Within r²SCAN, Ni6Sn5 (C2/c, #15) is found to have a cell volume per atom of 16.0 Å^3/atom.
the (0001) hexagonal niobium disilicide surface (NbSi2-terminated, with NbSi2 beneath) was studied in r²SCAN, where its surface relaxation Δz of the outer Nb atoms (relative to the slab center, outward positive) equals -0.04 Å and its surface relaxation Δz of the outer Si atoms (relative to the slab center, outward positive) equals 0.03 Å.
LaMgN3 (P-1, #2) was studied in r²SCAN, where its cell volume per atom equals 13.7 Å^3/atom.
The Na_Zn defect in CdZnTe2 (I-42d, #122) was studied in a hydrogen-like model (on r2SCAN+rVV10's band mass) (remark: a hydrogen-like estimate), where its acceptor charge transition level referenced to the VBM equals 0.05 eV and its ionisation energy of the defect's deepest level with respect to the closer band edge equals 0.05 eV.
Within r2SCAN+rVV10, Fe2Co3Ni (P4mm, #99) is found to have a cell volume per atom of 11.0 Å^3/atom.
AsFBr2 (Cm, #8) was studied in HSE06+D3(BJ) (remark: doubtful: it relaxed to a cell whose proportions differ from the given one's by over 8%), where its formation energy equals -1.12 eV atom⁻¹.
Within r²SCAN, CaPd4P2 (Cmmm, #65) is found to have a rigidity modulus of 46.8 GPa, an elastic modulus of 126 GPa, a Poisson ratio (ν) of 0.34, a ρ of 7.82 g/cc, a B of 131 GPa and an elastic anisotropy index Aᵁ of 0.75.
Electrons in Zr3GeO8 (I-42m) was studied in HSE06 + spin-orbit coupling, where its Seebeck coefficient S at room temperature and doping concentration 1e+18 cm⁻³ equals -633 μV K⁻¹, its Seebeck coefficient S at room temperature and doping concentration 1e+19 cm⁻³ equals -436 μV K⁻¹, its Seebeck coefficient S at room temperature and doping concentration 1e+20 cm⁻³ equals -249 μV K⁻¹ and its Seebeck coefficient S at room temperature and doping concentration 1e+21 cm⁻³ equals -114 μV K⁻¹.
Within r²SCAN, MgAuAl4Ge2 (R-3m, #166) is found to have a rigidity modulus of 40.0 GPa, an elastic modulus of 102 GPa, a Poisson ratio (ν) of 0.28, a ρ of 5.14 g/cc, a B of 77.5 GPa and an elastic anisotropy index Aᵁ of 0.52.
Within HSE06 + spin-orbit coupling, conduction electrons in ZnAlPS (R3m, #160) is found to have a Seebeck coefficient S at room temperature and doping concentration 1e+18 cm⁻³ of -468 μV K⁻¹, a Seebeck coefficient S at room temperature and doping concentration 1e+19 cm⁻³ of -274 μV K⁻¹, a Seebeck coefficient S at room temperature and doping concentration 1e+20 cm⁻³ of -109 μV K⁻¹ and a Seebeck coefficient S at room temperature and doping concentration 1e+21 cm⁻³ of -31 μV K⁻¹.
Within r²SCAN, MgPtAu2O4 (P2/m, #10) is found to have an average net Bader charge per Mg atom of 1.76 e, an average net Bader charge per Pt atom of 1.57 e, an average net Bader charge per Au atom of 0.46 e and an average net Bader charge per O atom of -1.06 e.
NaAg2SnF8 (P2/m, #10) was studied in r2SCAN+rVV10, where its per-atom electron population of the occupied Ag(4d) states equals 9.6, its centroid of the occupied Ag 4d PDOS (E_VBM = 0) equals -1.71 eV, its per-atom electron population of the occupied Sn(5s) states equals 0.5, its centroid of the occupied Sn 5s PDOS (E_VBM = 0) equals -8.10 eV, its per-atom electron population of the occupied Sn(5p) states equals 0.7 and its centroid of the occupied Sn 5p PDOS (E_VBM = 0) equals -5.73 eV.
Within HSE06, MnSc2O4 (Fd-3m, #227) is found to have a computed min. direct gap of 4.61 eV.
C13H10ClFO3S2 (P-1, #2) was studied in r2SCAN+rVV10 shifted to the HSE06 gap, where its 589 nm refractive index for polarization 43° off the c-axis equals 1.60, its refractive index n at 16° from [100] (λ = 589 nm) equals 2.08 and its refractive index n at 47° from [010] (λ = 589 nm) equals 2.18.
PtHgF6 (R-3, #148) (uniaxially strained by +1.6% along [0001]) was studied in SevenNet-0 (machine-learned potential), where its elastic strain energy equals 0.306 meV per atom and its uniaxial stress σ (positive in tension) equals 0.423 GPa.
Within r²SCAN, LiBaB3S6 (Cc, #9) is found to have a r.m.s. amplitude of vibration of boron parallel to the a axis at 298 K of 0.120 Å, an rms vibrational amplitude of B in the b direction at 298 K of 0.119 Å, an rms displacement of B along c at 298 K of 0.161 Å, a r.m.s. amplitude of vibration of sulfur parallel to the a axis at 298 K of 0.124 Å, an rms vibrational amplitude of S in the b direction at 298 K of 0.120 Å and an rms displacement of S along c at 298 K of 0.212 Å.